CoPt5Bi [P4/mmm]
functional: r2SCAN meta-GGA
electric field gradient V_zz at Co: -3.32 ×10²¹ V/m²
cobalt electric field gradient (EFG) asymmetry parameter: 0.00
Co quadrupolar coupling magnitude: 33.7 MHz
highest pure quadrupole resonance frequency of cobalt: 7.21 MHz
electric field gradient V_zz at Bi: -14.7 ×10²¹ V/m²
bismuth electric field gradient (EFG) asymmetry parameter: 0.00

Na2Mn2OSe2 [I4/mmm]
functional: r2SCAN meta-GGA
electric field gradient V_zz at Se: 3.80 ×10²¹ V/m²
selenium electric field gradient (EFG) asymmetry parameter: 0.00